Simulation summary

| compound | space group | method | result |
|---|---|---|---|
| KGd₂AgS₄ | No. 63 | r²SCAN | unit cell volume (Z = 4) 784.3 Å³ |
| W₂NiPt | No. 47 | optB88-vdW | unit cell volume 58.49 Å³; number of atoms in the cell 4 |
| Y4C2SSe | P-6m2 | HSE | unit cell volume 156.9 Å³; number of atoms in the cell 8; volume per atom 19.62 Å³ |
| AgTaTe₃ | No. 63 | r²SCAN | unit cell volume 524.6 Å³; number of formula units Z 4; volume per atom 26.23 Å³ |
| CrNi₄ | No. 87 | r²SCAN | unit cell volume 108.1 Å³; number of atoms in the cell 10; volume per atom 10.81 Å³ |
| Sm2ScN3 | P-3m1 | GGA-PBE | unit cell volume (Z = 1) 88.02 Å³ |
| Ti₄CuInN₂ | No. 187 | r²SCAN | unit cell volume (8 atoms) 106.8 Å³; volume per atom 13.35 Å³ |
| spinel sodium molybdate | - | r²SCAN | unit cell volume 745.4 Å³; number of formula units Z 8; volume per atom 13.31 Å³ |
| MoReS₄ | No. 6 | PBE+D3(BJ) | unit cell volume 102.2 Å³; number of atoms in the cell 6 |
| Zr₃C₂ | No. 194 | GGA-PBE | unit cell volume (Z = 2) 160.7 Å³ |
| MgPb₄Se₂S₃ | No. 44 | GGA-PBEsol | unit cell volume (20 atoms) 506.5 Å³ |
| ZnIn₂ | No. 225 | AM05 | unit cell volume 276.3 Å³; number of formula units Z 4; volume per atom 23.02 Å³ |
| NbC₂ (niobium dicarbide) | No. 194 | GGA-PBEsol | unit cell volume 107.6 Å³; number of formula units Z 4 |
| L12 TiPd₃ | - | r2SCAN+rVV10 | unit cell volume 58.36 Å³; number of atoms in the cell 4; volume per atom 14.59 Å³ |
| Cd₁₂Zn₃SnSe₁₆ | No. 217 | r2SCAN+rVV10 | unit cell volume (Z = 2) 1768 Å³ |
| Au₂Zn | No. 36 | HSE | unit cell volume (Z = 4) 203.5 Å³ |
| NaMgFe(SO4)3 | R3c | r2SCAN+U | unit cell volume (hexagonal axes) 1382 Å³; number of formula units Z 6; volume per atom 12.80 Å³ |
| Ca₂SmTaO₆ | No. 7 | r²SCAN | unit cell volume (Z = 2) 265.0 Å³ |
| Tl2BaCdF6 | P21/c | r²SCAN | unit cell volume 395.4 Å³; number of formula units Z 2 |
| K2SnTeO6 | R3 | r²SCAN | unit cell volume (hexagonal axes) 464.6 Å³; number of formula units Z 3 |
| Al₅BN₆ | No. 189 | rVV10 | unit cell volume 146.1 Å³; number of formula units Z 1 |
| NaNi(CO3)(SO4) | P21 | r2SCAN+U | unit cell volume (22 atoms) 292.2 Å³ |
| Ag₅Se₄ | No. 87 | PET-MAD-S 1.6 (machine-learned potential) | unit cell volume 459.4 Å³; number of formula units Z 2 |
| OsSi₂ (osmium disilicide) | No. 64 | r²SCAN | unit cell volume (Z = 16) 677.8 Å³; volume per atom 14.12 Å³ |
| Tl₂PbSe₃ | No. 12 | GGA-PBEsol | unit cell volume (Z = 4) 650.8 Å³ |
| Ho2BeO3(CO3) | R32 | r²SCAN | unit cell volume (hexagonal axes) 364.8 Å³; number of atoms in the cell 30; volume per atom 12.16 Å³ |
| MoAu | No. 221 | MACE-MPA-0 (machine-learned potential) | unit cell volume (2 atoms) 34.23 Å³ |
| ε-FeSi | P213 | r²SCAN | unit cell volume (8 atoms) 87.84 Å³; volume per atom 10.98 Å³ |
| Zn4S2SeTe | P3m1 | GGA-PBE | unit cell volume (8 atoms) 185.5 Å³ |
| Rb2K2BeAsP | R3m | PBE0 | unit cell volume (hexagonal axes, 21 atoms) 747.9 Å³ |
| Ca₂Mg₁₀AlIn₂Ga | No. 5 | HSE | unit cell volume 759.3 Å³; number of formula units Z 2 |
| ordered Nb₀.₅Ta₀.₅Ir₃ | No. 187 | LAK | unit cell volume 122.1 Å³; number of atoms in the cell 8; volume per atom 15.27 Å³ |